Calculated properties

CaMgPt2Al in I-4m2 by DFT (r2SCAN) => rigidity modulus 29.2 GPa, tensile modulus 79.8 GPa, Poisson's ratio 0.36, mass per unit volume 8.22 g/cc, bulk modulus B 95.4 GPa, A_U 0.23
SrCaRuO4 in I4mm by hybrid DFT (HSE06) => computed band gap in one spin channel 1.61 eV
Nb3Sb2Te5 in I-43m, Se on Te's site, site 8c at 0.34 0.34 0.34, in the growth that favours it most by r²SCAN with HSE06 band edges => formation energy E_f of the defect with charge 0 for a Fermi level at the top of the valence band 0.48 eV, formation energy E_f of the defect with charge -2 for a Fermi level at the top of the valence band 3.28 eV
PbBi2Te4 in R-3m by r²SCAN+rVV10 => 1L electron affinity 4.29 eV, vertical distance between the top and bottom atoms of a layer 11.35 angstrom, relaxation strain of the exfoliated layer -0.5 %, interlayer d-spacing of the bulk 14.16 angstrom, shortest interatomic distance between layers 3.85 angstrom
La6BiAs2Se3 in C2/m by r²SCAN+rVV10 => stiffness matrix element C46 -10.9 GPa
Pb2SiGe3 in P3m1 by DFT (r2SCAN) => cell volume per atom 28.1 A^3/atom
LaMg3Bi3 in R-3, Li replacing Mg, in the growth that favours it most by r²SCAN+rVV10 with HSE06 band edges => formation energy E_f of the defect with charge 0 for a Fermi level at the top of the valence band 0.79 eV, formation energy E_f of the defect with charge -1 for a Fermi level at the top of the valence band 0.80 eV
BiSe2 in C2/m by r²SCAN + SOC (remark: The undoped crystal's own electrons and holes change the coefficient by 10 μV/K or more up to 10¹⁹ per cm³ at 600 K and up to 10²⁰ at 900 K, and the second set's often at heavier doping and lower temperature too. Those values, of which some even have their sign reversed, hang on the gap, and on giving electrons and holes the same relaxation time. r2SCAN usually makes a gap too narrow. HSE06 gives these bands a gap of 0.45 eV) => intrinsic σ/τ at 300 K 0.0060 ×10¹⁸ per Ω m s, intrinsic σ/τ at 600 K 0.33 ×10¹⁸ per Ω m s, intrinsic σ/τ at 900 K 1.5 ×10¹⁸ per Ω m s
K2SrCu(NO2)6 in Fmmm by DFT (r2SCAN) => formation energy relative to the convex hull 141 meV atom⁻¹, atomization energy per atom 4.04 eV atom⁻¹, mass per unit volume 2.85 g/cc
HgZn4S5 in R3m by r²SCAN+rVV10 => E_form -0.80 eV atom⁻¹
LaY7O12 in I2_12_12_1 by DFT (r2SCAN) => powder SHG coefficient 0.29 pm/V, largest second-harmonic generation d coefficient for all-parallel polarisations 0.40 pm/V, nonlinear optical Miller delta δ_M 0.013 pm/V
P42/nmc HfO2(100) on P42/mnm FeGa3(101) by r²SCAN+rVV10 => d_min (film–substrate) 1.84 angstrom, interface dipole potential step ΔV -1.73 eV